Simulation summary

## R-3m BaNiF6(11-20) on P63/mmc GaS(0001)
r2SCAN+rVV10 with HSE06 band edges results
valence offset (film less substrate): -3.39 eV
conduction offset (film less substrate): -1.69 eV

## Sn₄PdBa in Cmcm, no. 63
r2SCAN results
mean Bader charge (Ba): 1.20 e
mean Bader charge (Pd): -0.83 e
mean Bader charge (Sn): -0.09 e

## BiRhLa₃ in Cmcm, no. 63
r2SCAN+rVV10 results
states at the Fermi level per eV per atom of its element (La 5d): 0.99
states at the Fermi level per eV per atom of its element (La 4f): 0.097
states at the Fermi level per eV per atom of its element (Rh 4d): 0.20
states at the Fermi level per eV per atom of its element (Bi 6s): 0.021
states at the Fermi level per eV per atom of its element (Bi 6p): 0.24

## In(101) on a Ta-ended TaN(0001) (tungsten carbide type) substrate
r2SCAN+rVV10 results
work of separation: 3.03 J/m²
work of adhesion (at most twice the metal's surface energy): 1.03 J/m²
contact angle: 0 degrees
spacing: 2.45 Å

## Br₅AsF₆ in C2/c, no. 15
r2SCAN+rVV10 results
computed band gap: 1.74 eV

## Y₄C₃ in I-43d, no. 220
HSE06 results
computed least direct gap: 1.14 eV

## KSe₂ in I4/mcm, no. 140
r2SCAN+rVV10, with faces that a learned potential relaxed and DFT didn't results
formation energy of a 5 nm particle, from slabs that a learned potential relaxed and DFT didn't: -0.663 eV per atom

## C₁₅H₁₈N₄ in P-1, no. 2
r2SCAN+rVV10 results
mean Bader basin volume (C): 9.5 Å³
mean Bader basin volume (H): 6.5 Å³
mean Bader basin volume (N): 14.3 Å³